Simulation summary

Cd2Zn8Te5SSe4 (space group Pm); DFT-LDA; conventional cell volume: 502.0 Å³; number of atoms in the cell: 20; volume per atom: 25.10 Å³
CdPb₄S₅ (cadmium lead sulfide) (space group Immm); DFT (r2SCAN); conventional cell volume (20 atoms): 507.9 Å³
In₂Ga₂N₃As (space group P3m1); MACE-MPA-0 (machine-learned potential); conventional cell volume: 132.4 Å³; number of formula units Z: 1; volume per atom: 16.55 Å³
Nb-Ru-Al compound NbRu₂Al₃ (space group P4/mmm); MS-PBEl; conventional cell volume: 86.81 Å³; number of atoms in the cell: 6